Simulation summary

crystal  space group  functional  result
intermetallic Ni5In2Sn  Cmmm, #65  DFT-PBEsol  unit cell volume 221.1 Å³; number of formula units Z 2; volume per atom 13.82 Å³
Mg2HgHf3Ti3Ag3  Cmm2  DFT (r2SCAN)  unit cell volume 459.6 Å³; number of formula units Z 2; volume per atom 19.15 Å³
aluminum  Fm-3m, #225  DFT (r2SCAN)  unit cell volume 63.40 Å³; number of atoms in the cell 4; volume per atom 15.85 Å³
Ge4S4Se3Te  P3m1, #156  DFT (LDA)  cell volume 246.3 Å³; number of formula units Z 1
TaRh7Se36Cl24  P1, #1  r2SCAN+rVV10  conventional cell volume 1792 Å³; number of formula units Z 1
BaP2  P6/mmm  DFT-PBE  conventional cell volume (Z = 1) 73.96 Å³; volume per atom 24.65 Å³
SrBaGe2N4  I-4, #82  hybrid DFT (HSE06)  volume of the conventional unit cell (16 atoms) 240.5 Å³; volume per atom 15.03 Å³
tetranickel nitride  P-43m, #215  DFT-PBE  unit cell volume 53.93 Å³; number of formula units Z 1
C15 Cr2Nb  Fd-3m, #227  BEEF-vdW  volume of the conventional unit cell (24 atoms) 335.3 Å³
Na4NdHo3Te8 (sodium neodymium holmium telluride)  R-3m, #166  r2SCAN+rVV10  cell volume (hexagonal axes) 1500 Å³; number of formula units Z 3
intermetallic Zr10AgAu  C2/m, #12  DFT (r2SCAN)  conventional cell volume 525.0 Å³; number of atoms in the cell 24
intermetallic Mg4Ag3Au2  C2/m, #12  DFT (r2SCAN)  cell volume V 319.1 Å³; number of formula units Z 2